Calculated properties

* Zr2Co2Pd in P4/mbm, no. 127: DFT (r2SCAN) (remark: With all its spins parallel, the crystal lies 1.7 meV per spin above this order in r2SCAN, which is far less than in the model. So its spins don't follow the model, and none of these values can be relied on) Néel temperature 434 K, mean-field transition temperature TMF 706 K, Weiss temperature 558 K, magnon bandwidth 939 meV
* Sr6AlMo3O14 in C2, no. 5: DFT (r2SCAN) Néel temperature 265 K, mean-field transition temperature TMF 604 K, Weiss temperature -135 K, magnon bandwidth 348 meV, maximum magnon velocity 78 km s⁻¹
* GdBiO2Br2 in P4mm, no. 99: r²SCAN+rVV10 Néel temperature 1.8 K, mean-field transition temperature TMF 4.7 K, Weiss temperature -6.1 K, magnon bandwidth 0.35 meV, maximum magnon velocity 0.15 km s⁻¹
* Ti2VIn in P4/mmm, no. 123: DFT (r2SCAN) Néel temperature 219 K, mean-field transition temperature TMF 284 K, Weiss temperature 181 K, magnon bandwidth 210 meV
* KMnAlO4 in P2/m, no. 10: r²SCAN+U Néel temperature 25 K, mean-field transition temperature TMF 92 K, Weiss temperature 66 K, magnon bandwidth 33 meV, maximum magnon velocity 2.0 km s⁻¹
* In6ReO12 in R-3: DFT (r2SCAN) Néel temperature 4.2 K, mean-field transition temperature TMF 5.6 K, Weiss temperature -3.3 K, magnon bandwidth 3.5 meV, maximum magnon velocity 1.6 km s⁻¹, minimum magnon velocity v_min 1.2 km s⁻¹
* SrLaCu2O5 in P4/mmm, no. 123: DFT (r2SCAN) Néel temperature 221 K, mean-field transition temperature TMF 439 K, Weiss temperature -209 K, magnon bandwidth 432 meV, maximum magnon velocity 48 km s⁻¹, minimum magnon velocity v_min 34 km s⁻¹
* CsGdZnSe3 in Cmcm, no. 63: r²SCAN+rVV10 Néel temperature 3.8 K, mean-field transition temperature TMF 9.0 K, Weiss temperature -8.9 K, magnon bandwidth 0.67 meV, maximum magnon velocity 0.41 km s⁻¹